DFT results

Ba₂C₆MgN₆O₆ (R3̄) was studied in r²SCAN+U, scaled to measurement, where its energy of Mn²⁺'s emission from r2SCAN+U equals 1.97 eV.

Pb₃CdI₈ (lead cadmium iodide) (R3̄m) was studied in r²SCAN+U, scaled to measurement, where its energy of Mn²⁺'s emission from r2SCAN+U equals 1.80 eV.

Within r²SCAN+U, scaled to measurement, BeN₄Si₂Zn (I4̄) is found to have an energy of Mn²⁺'s emission from r2SCAN+U of 2.08 eV.